Eu4ZrN4 in R-3m | DFT (r2SCAN) | unit cell volume (hexagonal axes, Z = 3): 480.1 Å³
LiAlNBr in R3m | vdW-DF-cx | unit cell volume (hexagonal axes): 221.0 Å³ | number of atoms in the cell: 12
Tl2Li2SnS4 in Ibam | DFT (PBEsol) | unit cell volume (36 atoms): 836.3 Å³ | volume per atom: 23.23 Å³
YNi3AlTl in Imma | PET-OMat-S (machine-learned potential) | unit cell volume: 394.7 Å³ | number of atoms in the cell: 24 | volume per atom: 16.45 Å³